## RuSn2 (I4/mcm, No. 140), +2% biaxial strain in the (110) plane, other dimensions held
r2SCAN results
DOS near EF (about ±0.2 eV): 0.616 states/eV per atom
strain energy: 14.15 meV atom⁻¹
mean in-plane normal stress in the tension-positive convention: 5.425 GPa

## MoPdTe4 (Cm, No. 8)
rev-vdW-DF2 results
atomic volume: 25.0 Å³ per atom

## Cd2CuGaTe4 (I-42m, No. 121)
HSE06 with spin–orbit coupling results
ratio of electrical conductivity to relaxation time at 600 K without doping: 6.3e-05 ×10¹⁸ per Ω m s
ratio of electrical conductivity to relaxation time at 900 K without doping: 0.0042 ×10¹⁸ per Ω m s

## AgAu3Ca4Pb8 (I-42m, No. 121)
HSE06 results
remark: doubtful: it includes the strain energy of another functional's geometry
excess enthalpy over a mechanical mixture of P4/nmm CaAgPb2 and P4/nmm CaAuPb2: -1.601 meV atom⁻¹

## Heusler-type Mn3Si, -2.4% uniaxial strain along [001]
PBEsol results
remark: doubtful
softest optical mode frequency at q = 0 (negative if unstable): 226.4 cm-1

## zinc-blende GaAs (F-43m), Cr on Ga's site
r2SCAN with HSE06 band edges results
(+/0) level relative to the valence band maximum: 0.19 eV
(0/-) level relative to the valence band maximum: 0.83 eV
(0/-) level's depth below the conduction band minimum: 0.52 eV
expt.: GaAs (F-43m): defect level above the valence band = 0.4 eV (for Cr, donor, substitutional, absorption photoionization), defect level above the valence band = 0.8 eV (for Cr, acceptor, neutral to singly ionized, substitutional metal site), defect level below the conduction band = 0.8 eV (for Cr, deep acceptor, Hall effect and luminescence)

## Zr(10-11) [P63/mmc] with a NiB(111) [Cmcm] overlayer
r2SCAN+rVV10 results
separation work: 4.37 J/m²
d_min (film–substrate): 2.35 Å
contact potential Vc: 1.49 eV

## HfTe6TiV (P3m1, No. 156)
rev-vdW-DF2 results
formation enthalpy: -0.60 eV atom⁻¹

## Hg3Zr (Pm-3m, No. 221)
PBEsol with spin–orbit coupling results
Fermi velocity vF (rms): 0.41 ×10⁶ m/s
Allen–Dynes logarithmically averaged phonon energy: 8.3 meV
Allen–Dynes root-mean-square phonon frequency ω2: 10 meV
product λ⟨ω²⟩ of electron-phonon coupling strength and mean-square phonon energy: 56 meV²
λ-weighted median phonon energy: 7.8 meV
energy of the highest-frequency phonon mode: 20 meV

## OI-HfO2
HSE06 results
calculated smallest direct gap: 6.13 eV
bandgap calculated with spin–orbit coupling (SOC): 5.96 eV
calculated lowest direct bandgap including spin-orbit interaction: 6.12 eV
expt.: HfO2 (phase not stated): smallest direct gap = 5.9 eV, band gap = 5.68 eV (approximate value)

## Au3Cs2O2Rb5 (I4/mmm, No. 139)
r2SCAN results
m* of holes parallel to the (001) plane: 1.2 m0

## Ga2S2Se2Sr (Cccm, No. 66)
r2SCAN+rVV10 results
strontium phonon band centre: 102 cm-1
gallium phonon band centre: 182 cm-1
selenium phonon band centre: 148 cm-1
sulfur phonon band centre: 243 cm-1

## CrTe3 (P-1, No. 2)
r2SCAN+rVV10 results
shortest Cr–Te distance: 2.72 Å
closest Te–Te contact distance: 2.74 Å

## In2SiS3 (P-1)
r2SCAN+rVV10 results
bulk modulus K: 18 GPa

## Ba2O6PdTi (Fm-3m, No. 225)
r2SCAN with spin–orbit coupling results
remark: The undoped crystal's own electrons and holes change the coefficient by 10 μV/K or more up to 10¹⁹ per cm³ at 600 K and up to 10²⁰ at 900 K, and the second set's often at heavier doping and lower temperature too. Those values, of which some even have their sign reversed, hang on the gap, and on giving electrons and holes the same relaxation time. r2SCAN usually makes a gap too narrow. HSE06 gives these bands a gap of 2.05 eV
ratio of electrical conductivity to relaxation time at 600 K without doping: 0.019 ×10¹⁸ per Ω m s
ratio of electrical conductivity to relaxation time at 900 K without doping: 0.43 ×10¹⁸ per Ω m s

## Sr2SnO4 (Cmce), Sr 3d5/2 core level
HSE06 results
binding energy EB (E_VBM = 0): 129.53 eV

## CuGdO2 (P63/mmc, No. 194), at 300 K
r2SCAN results
percentage ratio of third-order to harmonic forces under classical thermal sampling: 20
100 × τ_4ph⁻¹/τ_total⁻¹ for heat-carrying modes: 16
percent of lattice heat conduction due to interband phonon tunneling: 1

## C7Y4 (P21/c, No. 14)
HSE06 results
calculated bandgap: 1.18 eV

## MnHfTiO6 (P42nm)
HSE06 results
calculated smallest direct gap: 2.48 eV
bandgap calculated with spin–orbit coupling (SOC): 2.48 eV

## MgPbSe2 (R-3m, No. 166), P-1 order with 50% unlike pairs
PET-OMat-S (machine-learned potential) results
total energy with respect to the C2/m-ordered phase: -23.87 meV atom⁻¹

## Ba2O6SnTi (Fm-3m, No. 225), on the lattice of Pb2SnTiO6
HSE06 results
calculated bandgap: 4.86 eV

## O8SiSn6 (P63mc, No. 186), conduction electrons
HSE06 with spin–orbit coupling results
thermoelectric power at 300 K and a carrier density of 1e+18 cm⁻³: -500 uV/K
thermoelectric power at 300 K and a carrier density of 1e+19 cm⁻³: -306 uV/K
thermoelectric power at 300 K and a carrier density of 1e+20 cm⁻³: -138 uV/K
thermoelectric power at 300 K and a carrier density of 1e+21 cm⁻³: -27 uV/K

## BAl4As5 (I-4)
PBEsol results
softest optical mode frequency at q = 0 (negative if unstable): 112.9 cm-1
average high-frequency dielectric constant: 10.45
n_avg (long-wavelength limit, mean over directions): 3.232
double refraction (ne − no): 0.008

## Heusler Co2NbAl (Fm-3m), (111) surface, ending in half a plane of Al over Co
r2SCAN results
workfunction: 4.55 eV

## Mg3Y3Pt2Al (P31m), La substituting for Y, 1 in 9
PBEsol results
DOS near EF (about ±0.4 eV): 0.675 states/eV per atom

## Cu3S3SeV (R3m, No. 160)
r2SCAN with spin–orbit coupling results
SOC-induced valence-band spin splitting: 0.00 meV
conduction-electron spin splitting: 0.00 meV

## amorphous HfMgO3 on 4H-SiC
r2SCAN with hybrid band edges results
remark: a learned potential made the glass
valence-band edge of the semiconductor above that of the insulator: 2.394 eV

## CsErS2 (P63/mmc, No. 194), sulfur vacancy (Va_S) diffusion, ion charge: -2, path: the easiest that leads in all three directions
r2SCAN+rVV10 on a learned potential's paths results
migration energy for three-dimensional diffusion: 3.68 eV

## Hg4Se2Te5Zn3 (R3m, No. 160), +1.5% shear strain between [1-100] and [0001]
r2SCAN results
strain energy: 0.319 meV atom⁻¹
shear component of the stress tensor: 0.233 GPa

## Fddd TiSi2(010) on R-3c TeO3(0001)
r2SCAN+rVV10 results
remark: this method failed a lab check: work of separation
separation work: 5.50 J/m²

## MgTe (F-43m, No. 216), vacant tellurium site (Va_Te)
HSE06 results
(2+/0) level relative to the valence band maximum: 1.75 eV
(2+/0) level's depth below the conduction band minimum: 1.58 eV
(0/-) level relative to the valence band maximum: 2.94 eV
(0/-) level's depth below the conduction band minimum: 0.39 eV

## N8Sc3Ti5 (R-3m, No. 166)
r2SCAN results
stiffness matrix element C11: 518 GPa
stiffness matrix element C12: 133 GPa
stiffness matrix element C13: 139 GPa
stiffness matrix element C33: 517 GPa
stiffness matrix element C44: 200 GPa
stiffness matrix element C14: -9.3 GPa